First-principles data

## C₂₀H₃₆BrCuN₄ [I-4m2]
r2SCAN+rVV10 shifted to the HSE06 gap results
refractive index at long wavelengths: 1.59
electronic permittivity: 2.52
refractive index at 589 nm: 1.61
birefringence at long wavelengths: 0.021
birefringence at 589 nm: 0.023
Abbe number: 39

## Ag₂CdSnSe₃S [Cm]
r2SCAN + SOC results
remark: The undoped crystal's own electrons and holes change the coefficient by 10 μV/K or more up to 10¹⁹ per cm³ at 600 K and up to 10²⁰ at 900 K, and the second set's often at heavier doping and lower temperature too. Those values, of which some even have their sign reversed, hang on the gap, and on giving electrons and holes the same relaxation time. r2SCAN usually makes a gap too narrow. HSE06 gives these bands a gap of 0.81 eV
undoped conductivity over relaxation time (300 K): 0.0085 ×10¹⁸ per Ω m s
undoped conductivity over relaxation time (600 K): 0.28 ×10¹⁸ per Ω m s
undoped conductivity over relaxation time (900 K): 1.1 ×10¹⁸ per Ω m s

## dimolybdenum carbide [Pnma]
DFT-LDA results
reflectance at 589 nm: 56.45 %
refractive index at 589 nm: 3.813
extinction coefficient at 589 nm: 3.443
refractive index at 193 nm: 1.860
extinction coefficient at 193 nm: 2.509

## film of Ba on BAs(001)
r2SCAN meta-GGA results
interface energy: -2.62 J/m²

## scheelite-type sodium lanthanum tungstate [I-4]
r2SCAN meta-GGA results
energy above hull: 0.0 meV/atom
cohesive energy: 6.39 eV/atom
density: 6.57 g/cm³
formation energy with spin-orbit coupling: -2.741 eV/atom

## Ag5Cu [Amm2], (010) surface, 4.2 Å film
HSE12 results
remark: doubtful: it includes the strain energy of another functional's geometry
surface energy: 0.94 J/m2

## LaPt2Ge2 [P4/nmm]
WC results
density of states within about 0.2 eV of the Fermi level: 0.544 states/eV per atom

## cubic ScAs(100)/tetragonal CdAs₂(100) interface
r2SCAN+rVV10 with HSE06 band edges results
remark: this method failed a lab check: a barrier's change between two metals on one substrate
electron barrier: 0.736 eV
hole barrier: 0.174 eV